| formula | space group | method | result |
|---|---|---|---|
| monoclinic As2 Au4 Sr3 | C2/m | r2SCAN+rVV10 | mean net atomic charge of Sr from Bader analysis 1.47 e; mean net atomic charge of Au from Bader analysis -0.73 e; mean net atomic charge of As from Bader analysis -0.75 e |
| rhombohedral Cu7 Y3 Zn2 | R-3m | r²SCAN | mean net atomic charge of Y from Bader analysis 1.57 e; mean net atomic charge of Cu from Bader analysis -0.62 e; mean net atomic charge of Zn from Bader analysis -0.20 e |
| RbPdRhF6 | Imma | r²SCAN | mean net atomic charge of Rb from Bader analysis 0.94 e; mean net atomic charge of Pd from Bader analysis 1.32 e; mean net atomic charge of Rh from Bader analysis 1.68 e; mean net atomic charge of F from Bader analysis -0.66 e |
| Se | C2221 | r2SCAN+rVV10 | mean net atomic charge of Se from Bader analysis 0.00 e |
| orthorhombic Au1 Nb4 | Fmmm | r²SCAN | mean net atomic charge of Nb from Bader analysis 0.20 e; mean net atomic charge of Au from Bader analysis -0.82 e |
| BaAu | Pm-3m | r²SCAN | mean net atomic charge of Ba from Bader analysis 1.23 e; mean net atomic charge of Au from Bader analysis -1.23 e |
| Li3As | P63/mmc | r²SCAN | mean net atomic charge of Li from Bader analysis 0.86 e; mean net atomic charge of As from Bader analysis -2.57 e |
| Ba2SbO2SBr | P21/m | r2SCAN+rVV10 | mean net atomic charge of Ba from Bader analysis 1.57 e; mean net atomic charge of Sb from Bader analysis 1.56 e; mean net atomic charge of O from Bader analysis -1.35 e; mean net atomic charge of S from Bader analysis -1.21 e; mean net atomic charge of Br from Bader analysis -0.81 e |
| orthorhombic Mo1 O6 P1 Tl1 | Fddd | r²SCAN | mean net atomic charge of Tl from Bader analysis 0.89 e; mean net atomic charge of Mo from Bader analysis 2.83 e; mean net atomic charge of P from Bader analysis 3.88 e; mean net atomic charge of O from Bader analysis -1.27 e |
| monoclinic Co1 Cs1 I4 Tl1 | P21/m | r2SCAN+U+rVV10 | mean net atomic charge of Cs from Bader analysis 0.81 e; mean net atomic charge of Tl from Bader analysis 0.66 e; mean net atomic charge of Co from Bader analysis 0.86 e; mean net atomic charge of I from Bader analysis -0.58 e |
| monoclinic F5 Rb1 Tc1 | C2/c | r²SCAN | mean net atomic charge of Rb from Bader analysis 0.94 e; mean net atomic charge of Tc from Bader analysis 2.42 e; mean net atomic charge of F from Bader analysis -0.67 e |
| rhombohedral As1 Pd6 Sn1 Sr2 | R-3m | r²SCAN | mean net atomic charge of Sr from Bader analysis 1.47 e; mean net atomic charge of Pd from Bader analysis -0.55 e; mean net atomic charge of Sn from Bader analysis 0.42 e; mean net atomic charge of As from Bader analysis -0.09 e |
| monoclinic B5 Ca1 La1 O10 | P21/c | r²SCAN | mean net atomic charge of Ca from Bader analysis 1.63 e; mean net atomic charge of La from Bader analysis 2.29 e; mean net atomic charge of B from Bader analysis 2.43 e; mean net atomic charge of O from Bader analysis -1.61 e |
| RaGdCuO2(BO3) | P4bm | r2SCAN+U | mean net atomic charge of Ra from Bader analysis 1.63 e; mean net atomic charge of Gd from Bader analysis 2.20 e; mean net atomic charge of Cu from Bader analysis 1.11 e; mean net atomic charge of B from Bader analysis 2.41 e; mean net atomic charge of O from Bader analysis -1.47 e |
| monoclinic Cl1 F2 H1 Sr1 | P21/m | r²SCAN | mean net atomic charge of Sr from Bader analysis 1.70 e; mean net atomic charge of H from Bader analysis 0.75 e; mean net atomic charge of Cl from Bader analysis -0.80 e; mean net atomic charge of F from Bader analysis -0.82 e |
| monoclinic Au1 Sc1 Se3 Sr1 | C2/m | r²SCAN | mean net atomic charge of Sr from Bader analysis 1.52 e; mean net atomic charge of Au from Bader analysis -0.11 e; mean net atomic charge of Sc from Bader analysis 1.81 e; mean net atomic charge of Se from Bader analysis -1.07 e |
| Cs2RbLaBr6 | P21/c | r2SCAN+rVV10 | mean net atomic charge of Cs from Bader analysis 0.86 e; mean net atomic charge of Rb from Bader analysis 0.84 e; mean net atomic charge of La from Bader analysis 2.02 e; mean net atomic charge of Br from Bader analysis -0.76 e |
| monoclinic La6 Pt1 Se5 | C2/m | r2SCAN+rVV10 | mean net atomic charge of La from Bader analysis 1.58 e; mean net atomic charge of Pt from Bader analysis -2.11 e; mean net atomic charge of Se from Bader analysis -1.47 e |
| monoclinic Cu2 In5 Zr4 | P2/m | r²SCAN | mean net atomic charge of Zr from Bader analysis 1.19 e; mean net atomic charge of Cu from Bader analysis -0.99 e; mean net atomic charge of In from Bader analysis -0.56 e |
| Zr6Cu7Zn16 | Fm-3m | r²SCAN | mean net atomic charge of Zr from Bader analysis 1.29 e; mean net atomic charge of Cu from Bader analysis -0.53 e; mean net atomic charge of Zn from Bader analysis -0.25 e |
| rhombohedral Al5 W1 | R-3c | r²SCAN | mean net atomic charge of Al from Bader analysis 0.76 e |
| trigonal Ag2 Cs3 F9 Pd1 | P-3m1 | r²SCAN | mean net atomic charge of Cs from Bader analysis 0.92 e; mean net atomic charge of Ag from Bader analysis 0.98 e; mean net atomic charge of Pd from Bader analysis 1.61 e; mean net atomic charge of F from Bader analysis -0.70 e |
| rhombohedral Ir4 Rh1 | R-3m | r²SCAN | mean net atomic charge of Rh from Bader analysis 0.08 e; mean net atomic charge of Ir from Bader analysis -0.02 e |
| triclinic C14H24Cu2O22 | P-1 | r2SCAN+rVV10 | mean net atomic charge of Cu from Bader analysis 1.29 e; mean net atomic charge of H from Bader analysis 0.55 e; mean net atomic charge of C from Bader analysis 0.80 e; mean net atomic charge of O from Bader analysis -1.22 e |
| monoclinic O1 Te1 Tl4 | P21/m | r2SCAN+rVV10 | mean net atomic charge of Tl from Bader analysis 0.48 e; mean net atomic charge of O from Bader analysis -1.17 e; mean net atomic charge of Te from Bader analysis -0.75 e |
| orthorhombic La1 Mn1 Sb3 | Pbcm | r2SCAN+rVV10 | mean net atomic charge of La from Bader analysis 1.49 e; mean net atomic charge of Mn from Bader analysis 0.57 e; mean net atomic charge of Sb from Bader analysis -0.69 e |
| La2Mg17Ru4 | I-42m | r²SCAN | mean net atomic charge of La from Bader analysis 0.84 e; mean net atomic charge of Mg from Bader analysis 1.15 e; mean net atomic charge of Ru from Bader analysis -5.32 e |
| orthorhombic Nb6 Sn1 V1 | Cmmm | r²SCAN | mean net atomic charge of Nb from Bader analysis 0.12 e; mean net atomic charge of V from Bader analysis 0.22 e; mean net atomic charge of Sn from Bader analysis -0.96 e |
| trigonal C1 Nb1 Se2 V1 | P3m1 | r2SCAN+rVV10 | mean net atomic charge of Nb from Bader analysis 1.64 e; mean net atomic charge of V from Bader analysis 1.46 e; mean net atomic charge of C from Bader analysis -1.82 e; mean net atomic charge of Se from Bader analysis -0.64 e |
| β-GdH2 | - | r²SCAN | mean net atomic charge of Gd from Bader analysis 1.60 e; mean net atomic charge of H from Bader analysis -0.80 e |
| monoclinic Ca2 Pa1 Rb3 S6 | C2/m | r2SCAN+rVV10 | mean net atomic charge of Rb from Bader analysis 0.80 e; mean net atomic charge of Ca from Bader analysis 1.52 e; mean net atomic charge of Pa from Bader analysis 2.38 e; mean net atomic charge of S from Bader analysis -1.30 e |
| K3PaSe8 | I-42m | r2SCAN+rVV10 | mean net atomic charge of K from Bader analysis 0.84 e; mean net atomic charge of Pa from Bader analysis 2.12 e; mean net atomic charge of Se from Bader analysis -0.58 e |